Calculated properties

TaMoSe4 [P-6m2]; PBE+D3(BJ); volume of the conventional unit cell 123.3 Å³; number of formula units Z 1; volume per atom 20.54 Å³
ordered SrPd2Sn0.5Ge1.5 [P-4m2]; PET-OMAD-S (machine-learned potential); cell volume V (10 atoms) 201.0 Å³
MgLaScO4 [I4mm]; GGA-PBEsol; conventional cell volume (Z = 2) 169.7 Å³
Ba2ZnV2O8 [P2_1/c]; vdW-DF-cx; conventional cell volume (52 atoms) 776.9 Å³
MgAu2Ga [P6_3/mmc]; r²SCAN; volume of the conventional unit cell (8 atoms) 144.7 Å³
Zr3VC2N2 [R-3m]; GGA-PBEsol (remark: not the ground state; doubtful); conventional cell volume (hexagonal axes) 273.6 Å³; number of formula units Z 3
HfPt2O6 [P-31m]; SCAN; volume of the unit cell (Z = 1) 100.9 Å³
zinc blende cadmium selenide; GGA-PBE; volume of the unit cell (Z = 4) 238.6 Å³
TiRu3Al2 [Cmmm]; r2SCAN+SOC; unit cell volume 163.8 Å³; number of atoms in the cell 12
rock-salt SrS [Fm-3m]; PBE+D3(BJ); unit cell volume 217.9 Å³; number of atoms in the cell 8; volume per atom 27.24 Å³
Sr2CoMnO6 [I4/mmm]; r2SCAN+U; unit cell volume 227.8 Å³; number of formula units Z 2; volume per atom 11.39 Å³
RuRhAl2 [P2/m]; GGA-PBEsol; unit cell volume (12 atoms) 157.4 Å³
LaRu3Si2 [P6/mmm]; GGA-PBE; unit cell volume (Z = 1) 101.9 Å³
Sr2Mg2ZnHg3Si4 [Pm]; PET-OMAD-S (machine-learned potential); unit cell volume 256.7 Å³; number of atoms in the cell 12
cesium selenide (Cs2Se) [P-3m1]; r2SCAN+rVV10; unit cell volume (3 atoms) 138.8 Å³
K2NiAlO4 [I-4]; r2SCAN+U; unit cell volume 233.9 Å³; number of atoms in the cell 16
Al2B3N3P2 [R3m]; rev-vdW-DF2; unit-cell volume (hexagonal axes, Z = 3) 308.2 Å³; volume per atom 10.27 Å³
lithium aluminate (LiAlO2) [I-42d]; optB88-vdW; volume of the conventional unit cell (16 atoms) 163.4 Å³
Nb5Cr [Cmmm]; r²SCAN; conventional cell volume (12 atoms) 203.6 Å³; volume per atom 16.96 Å³
MgMnF4 [Cmc2_1]; GGA-PBE; cell volume V 320.6 Å³; number of atoms in the cell 24
Y2Rh2Cu [Immm]; PET-OMat-S (machine-learned potential); volume of the conventional unit cell 195.7 Å³; number of formula units Z 2
beta1-trinickel silicide; SCAN; conventional cell volume 41.04 Å³; number of atoms in the cell 4
CuAsTe [P2_13]; r²SCAN; cell volume (Z = 4) 248.8 Å³
Cd6SSe2Te3 [P3m1]; PET-OMat-S (machine-learned potential); cell volume V 388.5 Å³; number of formula units Z 1
TiSnS4 [P-4m2]; GGA-PBE; volume of the conventional unit cell (6 atoms) 125.3 Å³; volume per atom 20.88 Å³
Zn2Cd2SSe2Te [Amm2]; r²SCAN; unit cell volume (16 atoms) 420.1 Å³; volume per atom 26.26 Å³
strontium trisulfide (SrS3) [Aea2]; r2SCAN+D3(BJ); unit cell volume (Z = 4) 392.4 Å³
La3Tl5 [Cmcm]; r²SCAN; cell volume V (Z = 4) 965.4 Å³; volume per atom 30.17 Å³
zirconium tetrachloride (ZrCl4) [P2/c]; DFT-LDA; unit cell volume 248.0 Å³; number of atoms in the cell 10
C6H12S2 [P-1]; HSE06+D3(BJ); unit cell volume (Z = 2) 403.4 Å³; volume per atom 10.08 Å³
KI4Br [P-1]; r2SCAN+rVV10; unit cell volume 507.7 Å³; number of formula units Z 2
Pt7GeSi [P3m1]; GGA-PBE; unit-cell volume 141.1 Å³; number of formula units Z 1